{"formula": "Nb4ZnGeC2", "sg": "P-6m2, #187", "xc": "DFT (r2SCAN)", "E_hull [meV atom⁻¹]": 83, "cohesive energy [eV/atom]": 6.29, "total density of states (TDOS) at EF [per eV per atom]": 0.44, "unrenormalised electronic heat capacity coefficient [mJ/(mol K²)]": 8.32, "volumetric mass density [g/cm^3]": 7.66}
{"formula": "C11b Cr2Al", "sg": "I4/mmm, #139", "xc": "PBEsol+DMFT", "Sommerfeld coefficient γ [mJ/(mol K²)]": 9.843}
{"formula": "chromium iridium phosphide (CrIr5P)", "sg": "P4/mmm, #123", "xc": "DFT (r2SCAN)", "E_hull [meV atom⁻¹]": 83, "cohesive energy [eV/atom]": 6.33, "total density of states (TDOS) at EF [per eV per atom]": 0.53, "unrenormalised electronic heat capacity coefficient [mJ/(mol K²)]": 8.68, "volumetric mass density [g/cm^3]": 17.64, "formation energy with SOC [eV/atom]": -0.250}
{"formula": "ErRe2", "sg": "P63/mmc", "xc": "DFT (r2SCAN)", "remark": "4f levels left out", "E_hull [meV atom⁻¹]": 0.0, "total density of states (TDOS) at EF [per eV per atom]": 0.70, "unrenormalised electronic heat capacity coefficient [mJ/(mol K²)]": 4.92, "volumetric mass density [g/cm^3]": 16.39, "formation energy with SOC [eV/atom]": -0.328}
{"formula": "Sc4FeCu", "sg": "P4/mmm", "xc": "DFT (r2SCAN)", "E_hull [meV atom⁻¹]": 96, "cohesive energy [eV/atom]": 4.16, "total density of states (TDOS) at EF [per eV per atom]": 0.92, "unrenormalised electronic heat capacity coefficient [mJ/(mol K²)]": 13.02, "volumetric mass density [g/cm^3]": 4.17}
{"formula": "Ca-Mg-Pd-Ga compound Ca2MgPd2Ga5", "sg": "P4/mbm, #127", "xc": "DFT (r2SCAN)", "E_hull [meV atom⁻¹]": 107, "cohesive energy [eV/atom]": 3.37, "total density of states (TDOS) at EF [per eV per atom]": 0.34, "unrenormalised electronic heat capacity coefficient [mJ/(mol K²)]": 8.0, "volumetric mass density [g/cm^3]": 5.85}
{"formula": "Ti-Cr compound Ti8Cr", "sg": "I4/mmm, #139", "xc": "PBEsol+DMFT", "Sommerfeld coefficient γ [mJ/(mol K²)]": 53.964}
{"formula": "RuPt4", "sg": "R-3m", "xc": "PBEsol+DMFT", "Sommerfeld coefficient γ [mJ/(mol K²)]": 19.730}